Simulation summary

compound; symmetry; functional; result
Cs2Tl3Sb; C2/c; r²SCAN; "E_above_hull 24 meV/atom; cohesive energy 1.99 eV/atom; density of states at the Fermi energy 0.36 per eV per atom; bare Sommerfeld coefficient 5.10 mJ/(mol K²); density 6.31 g cm⁻³; formation energy with SOC -0.326 eV/atom"
Pd3ZnAl2; P4/mmm; r²SCAN; "E_above_hull 15 meV/atom; cohesive energy 4.29 eV/atom; density of states at the Fermi energy 0.33 per eV per atom; bare Sommerfeld coefficient 4.62 mJ/(mol K²); density 8.60 g cm⁻³"
Co2ZrGe; Fm-3m; r²SCAN; "E_above_hull 87 meV/atom; cohesive energy 5.18 eV/atom; density of states at the Fermi energy 0.18 per eV per atom; bare Sommerfeld coefficient 1.72 mJ/(mol K²); density 8.51 g cm⁻³"
Mg2Rh5GaP2; P4/mbm; r²SCAN; "E_above_hull 42 meV/atom; cohesive energy 4.79 eV/atom; density of states at the Fermi energy 0.30 per eV per atom; bare Sommerfeld coefficient 7.0 mJ/(mol K²); density 8.02 g cm⁻³"
Sr2Ir3Zn2; C2/m; r²SCAN; "E_above_hull 106 meV/atom; cohesive energy 4.26 eV/atom; density of states at the Fermi energy 0.31 per eV per atom; bare Sommerfeld coefficient 5.04 mJ/(mol K²); density 10.37 g cm⁻³; formation energy with SOC -0.266 eV/atom"
BaPtPb3; I4mm; r²SCAN; "E_above_hull 0.0 meV/atom; cohesive energy 3.81 eV/atom; density of states at the Fermi energy 0.34 per eV per atom; bare Sommerfeld coefficient 4.00 mJ/(mol K²); density 10.55 g cm⁻³; formation energy with SOC -0.569 eV/atom"
Y2Ni3Si; P6_3/mmc; r²SCAN; "E_above_hull 26 meV/atom; cohesive energy 5.06 eV/atom; density of states at the Fermi energy 0.52 per eV per atom; bare Sommerfeld coefficient 7.44 mJ/(mol K²); density 6.83 g cm⁻³"
CeEuCo4Si4; P4/mmm; r²SCAN; "E_above_hull 8 meV/atom; cohesive energy 5.00 eV/atom; density of states at the Fermi energy 0.64 per eV per atom; bare Sommerfeld coefficient 15.0 mJ/(mol K²); density 6.93 g cm⁻³"
PtZnGe; P4/nmm; r²SCAN; "E_above_hull 80 meV/atom; cohesive energy 4.02 eV/atom; density of states at the Fermi energy 0.28 per eV per atom; bare Sommerfeld coefficient 1.98 mJ/(mol K²); density 11.78 g cm⁻³; formation energy with SOC -0.329 eV/atom"
Ti6Pd5Au; Cmmm; r²SCAN; "E_above_hull 22 meV/atom; cohesive energy 4.86 eV/atom; density of states at the Fermi energy 0.79 per eV per atom; bare Sommerfeld coefficient 22.4 mJ/(mol K²); density 8.99 g cm⁻³; formation energy with SOC -0.535 eV/atom"
Y2Co2NiB6; Cmmm; r²SCAN; "E_above_hull 25 meV/atom; cohesive energy 5.97 eV/atom; density of states at the Fermi energy 0.33 per eV per atom; bare Sommerfeld coefficient 8.6 mJ/(mol K²); density 6.10 g cm⁻³"
MgPd4Ag; Cmmm; r²SCAN; "E_above_hull 30 meV/atom; cohesive energy 3.81 eV/atom; density of states at the Fermi energy 0.45 per eV per atom; bare Sommerfeld coefficient 6.30 mJ/(mol K²); density 10 g cm⁻³"
Rh7Bi; Fm-3m; r²SCAN; "E_above_hull 91 meV/atom; cohesive energy 5.00 eV/atom; density of states at the Fermi energy 1.06 per eV per atom; bare Sommerfeld coefficient 20.08 mJ/(mol K²); density 13.01 g cm⁻³; formation energy with SOC 0.075 eV/atom"
NaMgZnF6; P4_2nm; r²SCAN; "E_above_hull 68 meV/atom; cohesive energy 3.82 eV/atom; density of states at the Fermi energy 0.77 per eV per atom; bare Sommerfeld coefficient 16.38 mJ/(mol K²); density 3.53 g cm⁻³"
Sc4CoBi; C2/c; r²SCAN; "E_above_hull 40 meV/atom; cohesive energy 4.25 eV/atom; density of states at the Fermi energy 0.49 per eV per atom; bare Sommerfeld coefficient 6.96 mJ/(mol K²); density 5.49 g cm⁻³; formation energy with SOC -0.379 eV/atom"
Y6ScS8; Fm-3m; r²SCAN; "E_above_hull 0.0 meV/atom; cohesive energy 5.82 eV/atom; density of states at the Fermi energy 0.36 per eV per atom; bare Sommerfeld coefficient 12.8 mJ/(mol K²); density 4.19 g cm⁻³"